First-principles data

orthorhombic lanthanum platinum silicide (LaPtSi₂) in Cmcm, no. 63; r2SCAN; average interband dielectric loss factor ε″ over the 800–2500 nm band: 27
Pd2Au5Zn5 in C2/m; r2SCAN; average interband dielectric loss factor ε″ over the 800–2500 nm band: 42
TmIr3B2 in P6/mmm; r2SCAN; average interband dielectric loss factor ε″ over the 800–2500 nm band: 31
orthorhombic intermetallic Ti₂Ga₃Al in Cmmm, no. 65; r2SCAN; average interband dielectric loss factor ε″ over the 800–2500 nm band: 33
orthorhombic intermetallic Sc₃Cu₂Ga₉ in Immm, no. 71; r2SCAN; average interband dielectric loss factor ε″ over the 800–2500 nm band: 41
tetragonal intermetallic ScNbAl₂ in P4/mmm, no. 123; r2SCAN; average interband dielectric loss factor ε″ over the 800–2500 nm band: 28
tetragonal intermetallic BaYSn₂ in P4/mmm, no. 123; r2SCAN; average interband dielectric loss factor ε″ over the 800–2500 nm band: 20
orthorhombic intermetallic AgAu₆Ga in Amm2, no. 38; r2SCAN; average interband dielectric loss factor ε″ over the 800–2500 nm band: 48
tetragonal intermetallic HfNbAg in P4/nmm, no. 129; r2SCAN; average interband dielectric loss factor ε″ over the 800–2500 nm band: 26
trigonal chromium sulfide (CrS₂) in P-3m1, no. 164; r2SCAN+rVV10; average interband dielectric loss factor ε″ over the 800–2500 nm band: 14
hexagonal HfTiCAs in P6₃mc, no. 186; r2SCAN; average interband dielectric loss factor ε″ over the 800–2500 nm band: 14
Sr2ScPd4Sb3 in P-4m2; r2SCAN; average interband dielectric loss factor ε″ over the 800–2500 nm band: 23
hexagonal scandium tin sulfide (Sc₅Sn₃S) in P6₃/mcm, no. 193; r2SCAN; average interband dielectric loss factor ε″ over the 800–2500 nm band: 26
tetragonal intermetallic Zr₄VFe₅ in P4/mmm, no. 123; r2SCAN; average interband dielectric loss factor ε″ over the 800–2500 nm band: 45
orthorhombic nickel platinum silicide (Ni₃PtSi₄) in Pmm2, no. 25; r2SCAN; average interband dielectric loss factor ε″ over the 800–2500 nm band: 24
hexagonal intermetallic LaAg₂Sn in P6₃/mmc, no. 194; r2SCAN; average interband dielectric loss factor ε″ over the 800–2500 nm band: 23